DFT results

| formula | symmetry | theory | result |
|---|---|---|---|
| monoclinic AgAlSe2O8 | C2/m | r2SCAN | conventional cell volume (Z = 2) 310.8 Å³ |
| rhombohedral V2Fe3Ru3 | R3m | r2SCAN | unit cell volume (hexagonal axes, Z = 3) 310.8 Å³; volume per atom 12.95 Å³ |
| cubic LiPdH3 | Pm-3m | r2SCAN | volume of the conventional unit cell 42.15 Å³; number of atoms in the cell 5 |
| cubic praseodymium hexaboride (PrB6) | Pm-3m | RPBE | unit cell volume (Z = 1) 72.66 Å³; volume per atom 10.38 Å³ |
| tetragonal KTl2InF6 | I4/m | r2SCAN | cell volume V 369.0 Å³; number of atoms in the cell 20 |
| orthorhombic GaAl3P3Sb | Pmm2 | r2SCAN | cell volume V 179.8 Å³; number of atoms in the cell 8 |
| tetragonal Cs2AuBiI6 | P4/mmm | MACE-MPA-0 (machine-learned potential) | conventional cell volume 472.4 Å³; number of formula units Z 1 |
| AgCuIn2 | Amm2 | r2SCAN+SOC | unit cell volume (Z = 2) 153.6 Å³; volume per atom 19.20 Å³ |
| rhombohedral Ta5Ga2C3 | R-3m | r2SCAN | volume of the unit cell (hexagonal axes, Z = 3) 405.9 Å³ |
| orthorhombic TiNiSi4 | F222 | PBEsol | cell volume 312.3 Å³; number of atoms in the cell 24 |
| RbGdTe2 | R-3m | PBEsol | unit-cell volume (hexagonal axes, Z = 3) 439.8 Å³ |
| MgZnO2 | C2/m | PET-OMAD-S (machine-learned potential) | unit-cell volume 152.7 Å³; number of formula units Z 4 |